According to LDA, gallium antimonide has a cell volume of 225.0 Å³, a number of atoms in the cell of 8 and a volume per atom of 28.13 Å³.
At the vdW-DF-cx level, rhombohedral AlAuS<sub>2</sub> (R-3m, No. 166) shows a cell volume (hexagonal axes) of 230.8 Å³ and a number of atoms in the cell of 12.
At the PET-OMAD-S+D3(BJ) (machine-learned potential) level, anatase hafnium dioxide (I4<sub>1</sub>/amd, No. 141) shows a cell volume (Z = 4) of 163.7 Å³.
At the GGA-PBEsol level, rhombohedral NiMgO<sub>2</sub> (R-3m, No. 166) shows a cell volume (hexagonal axes) of 109.0 Å³ and a number of formula units Z of 3.